Calculated properties

## Mg2Mo3O8 (P6_3mc), (10-10) face, outermost layer half a plane of O, subsurface O
r²SCAN+U results
surface energy per unit area: 2.2 J m-2

## NdP3O9·3H2O (P-6)
r²SCAN shifted to the HSE06 gap results
remark: 4f levels left out
direct optical absorption onset E_onset at 1 μm⁻¹: 8.01 eV
calculated absorption onset relative to the band gap: 0.65 eV
direct optical absorption onset E_onset at 10 μm⁻¹: 8.90 eV
absorption coefficient at 589 nm from direct transitions: 0.00 per μm
ideal solar conversion efficiency of a 0.5 micron thick PV cell without phonon-assisted absorption: 0.0 %

## BaF8Sr3 (Pm-3m), hydrogen at an interstitial site (H_i), at the allowed chemical potentials that minimize its formation energy
r²SCAN with HSE06 band edges results
defect formation energy at the valence band maximum (q = +1): -2.86 eV
defect formation energy at the valence band maximum (q = 0): 3.01 eV
defect formation energy at the valence band maximum (q = -1): 8.06 eV

## CaLaPS (R3m), (11-20) face, outermost layer CaLaPS, subsurface CaLaPS
r²SCAN+rVV10 results
E − E_VBM of occupied surface states: 0.36 eV
mean tensile surface stress (τ11 + τ22)/2: 0.7 N/m

## Pt3Sn(111) on Nb2O5(100) (B-type pentoxide structure)
r²SCAN+rVV10 results
remark: this method failed a lab check: a work of adhesion's change between two substrates
W_sep: 0.99 J m-2
W_adh (upper limit 2 × metal surface energy): 0.99 J m-2
contact angle θ: 115 deg

## Al2S2Se2Sr (Cccm)
r²SCAN+rVV10 results
mean atoms-in-molecules (AIM) basin volume for Sr: 19.8 Å³
mean atoms-in-molecules (AIM) basin volume for Al: 5.5 Å³
mean atoms-in-molecules (AIM) basin volume for Se: 37.1 Å³
mean atoms-in-molecules (AIM) basin volume for S: 33.7 Å³

## GaHfZr (Fmmm)
DFT-r2SCAN results
N(EF) with SOC: 0.82 per eV per atom

## Fe (110) (Im-3m)/HfO2 (110) (Pca2_1) Schottky contact
r²SCAN+rVV10 with HSE06 band edges results
remark: this method failed a lab check: a barrier's change between two metals on one substrate
n-type Schottky barrier height: 2.19 eV
p-type Schottky barrier height: 3.85 eV

## Sr3Zr2O7 (Ccce)
DFT-HSE06 results
calculated lowest direct bandgap: 5.48 eV

## TeV (P4/nmm), calculated at 600 K
r²SCAN+rVV10 results
phonon frequency below which 50% of the heat is carried: 47 cm-1
phonon frequency below which 90% of the heat is carried: 213 cm-1

## Am2RbS8Sb (Cm)
r²SCAN+rVV10 results
ρλ along the worst axis: 380 ×10⁻¹⁶ Ω m²
spin polarisation of the current: 100 %

## FS2SbSr (P-1), sulfur vacancy defect (VS), 2i site at (0.22, 0.96, 0.19), under the growth conditions most favorable for the defect
r²SCAN+rVV10 with HSE06 band edges results
remark: further charges may be stable
defect formation energy at mid-gap: 0.80 eV